Q: What does r²SCAN+D4 give for Li2SiSe3 (Cmc21)?
A: The heat of formation is -1.00 eV atom⁻¹.

Task: estimate the rev-vdW-DF2 result for trigonal HfSe6Ti2 (P-31c, trigonal).
Answer: heat of formation -1.21 eV atom⁻¹

Q: What does r²SCAN+rVV10 give for Ca5Sn2As6 (Pbam)?
A: The heat of formation is -1.04 eV atom⁻¹.

Task: estimate the SevenNet-l3i5 (machine-learned potential) result for HgHfPd (P4/nmm).
Answer: heat of formation -0.43 eV atom⁻¹

Q: What does r²SCAN give for orthorhombic Cu2O3Ti (Cmc2_1, orthorhombic)?
A: The heat of formation is -1.77 eV atom⁻¹.

Q: What does rSCAN give for monoclinic Rb2SbTe4Y (P2/m, monoclinic) (remark: doubtful: it includes the strain energy of another functional's geometry)?
A: The heat of formation is -1.11 eV atom⁻¹.

Task: estimate the r²SCAN result for monoclinic Al2CaO4 (P2_1, monoclinic).
Answer: heat of formation -3.31 eV atom⁻¹
In the lab, Al2CaO4 (P21/c) shows a formation enthalpy of -2327 kJ/mol (298 K).

Task: estimate the GGA-PBEsol result for Ta3CoBi (P21/m).
Answer: heat of formation 0.13 eV atom⁻¹

Task: estimate the r²SCAN+rVV10 result for monoclinic C16H10O6 (P2_1/c, monoclinic).
Answer: heat of formation -0.35 eV atom⁻¹

Task: estimate the r²SCAN result for tetragonal Al2Co2HfIr2Mn (P-4m2, tetragonal).
Answer: heat of formation -0.74 eV atom⁻¹

Task: estimate the r²SCAN+U result for Na3CoCl6 (P-1).
Answer: heat of formation -1.50 eV atom⁻¹

Task: estimate the r²SCAN+rVV10 result for orthorhombic Hg2Te2Y5 (Cmce, orthorhombic).
Answer: heat of formation -1.02 eV atom⁻¹

Task: estimate the r²SCAN+U result for rhombohedral B2MgMn2O6 (R-3, rhombohedral).
Answer: heat of formation -2.55 eV atom⁻¹

Task: estimate the r²SCAN result for tetragonal CuPd14Ta (P4/mmm, tetragonal).
Answer: heat of formation -0.18 eV atom⁻¹

Q: What does r²SCAN+rVV10 give for cubic BiSn3 (Fm-3m, cubic)?
A: The heat of formation is 0.20 eV atom⁻¹.

Q: What does r²SCAN give for Ta2Al4C5 (R-3m)?
A: The heat of formation is -0.35 eV atom⁻¹.

Task: estimate the r²SCAN result for tetragonal Ir3Yb5 (P4/ncc, tetragonal).
Answer: heat of formation -0.67 eV atom⁻¹

Q: What does r²SCAN give for monoclinic Au5GaPd4 (C2/m, monoclinic)?
A: The heat of formation is -0.23 eV atom⁻¹.

Q: What does MS2 give for PbVO3Cl (Pnma)?
A: The heat of formation is -1.92 eV atom⁻¹.

Q: What does r²SCANh give for triclinic In15O48Pb2Y15 (P1, triclinic)?
A: The heat of formation is -2.72 eV atom⁻¹.

Task: estimate the r²SCAN result for Ba2Rh5Ga4 (Fmmm).
Answer: heat of formation -0.67 eV atom⁻¹

Task: estimate the r²SCAN result for tetragonal Al6TaTi (P4/mmm, tetragonal).
Answer: heat of formation -0.40 eV atom⁻¹

Q: What does r²SCAN give for BaAgP (P63/mmc)?
A: The heat of formation is -0.89 eV atom⁻¹.

Q: What does r²SCAN give for gamma-Cu3Sn?
A: The heat of formation is 0.09 eV atom⁻¹.
As measured, Cu3Sn (ε) has a formation enthalpy of -31 kJ/mol (298 K).